First-principles data

compound  symmetry  system  method  remark  result
SrCuScS3  Cmcm  -  r²SCAN  -  electron effective mass m* 0.80 m0
La2Ni4CuSi3  P-4m2  -  r²SCAN  -  B0 128 GPa
C₈H₁₂O₈Si  P-42₁c, No. 114  -  r²SCAN+rVV10  -  theoretical lowest direct bandgap 5.14 eV
B₂MgO₇U  Pbcm, No. 57  -  r²SCAN  -  dNN(B–O) 1.34 Å; dNN(U–O) 1.81 Å; dNN(Mg–O) 2.02 Å
Cd₂F₇Rb₂Tl  I4/mmm, No. 139  -  HSE  -  theoretical lowest direct bandgap 6.07 eV; theoretical electronic band gap Eg with SOC included 5.63 eV; theoretical spin-orbit-corrected direct band-gap energy 5.83 eV
Rh7SnBi2Te2  C2/m  -  r²SCAN  -  Vzz(Sn) -3.35 ×10²¹ V/m²; asymmetry parameter η of the Sn EFG tensor 0.22; Vzz(Bi) -33.6 ×10²¹ V/m²; asymmetry parameter η of the Bi EFG tensor 0.30; Bi quadrupolar coupling magnitude 343 MHz; highest zero-field quadrupole resonance frequency of the Bi nuclei 56.8 MHz
Co₃Ge₂NiSi₂Ti₂  C2, No. 5  -  r²SCAN  -  ΔHf -0.4 eV per atom
KMnO₈Se₂  P-1, No. 2  -  r²SCAN  -  mean Mn spin magnetic moment including the spin polarization it induces 4 μB
Li4Pr3Ge4  Immm  (011) surface  r²SCAN  -  E_vac − EF 3.2 eV
Ca₂Ga₇Ir  P-4m2, No. 115  -  r²SCAN  -  ΔHf -0.5 eV per atom
UIrSn  P-62m  -  r²SCAN  -  mean Bader atomic volume of uranium 20.7 Å3; mean Bader atomic volume of iridium 23.9 Å3; mean Bader atomic volume of tin 19.8 Å3
In₂S₅  Cc, No. 9  conduction-band electrons  r²SCAN with spin–orbit coupling  -  Seebeck coefficient α for a doping density of 1e+18/cm³ at 300 K -357 uV/K; Seebeck coefficient α for a doping density of 1e+19/cm³ at 300 K -172 uV/K; Seebeck coefficient α for a doping density of 1e+20/cm³ at 300 K -51 uV/K
β-Cu₃Ti  -  -  r²SCAN  -  B0 159 GPa
OTi₄Zn₂  Fd-3m, No. 227  -  r²SCAN+DMFT at 600 K with a fixed double counting  -  magnetic-ion contribution to the states at the poorer edge of the DMFT gap (0 if there is no gap or a wide band sets it) 0.00 %
Pm-3n V3Sn(111) on R-3m CsICl2(01-12)  -  -  r²SCAN+rVV10  this method failed a lab check: work of separation  W_sep 2.21 J/m²
PmS₆Tl₃Y₂  C2/m, No. 12  -  r²SCAN+rVV10  4f levels left out  energy above the ground-state hull 2 meV atom⁻¹; crystal density 5.95 g cm⁻³; formation energy with SOC -1.688 eV per atom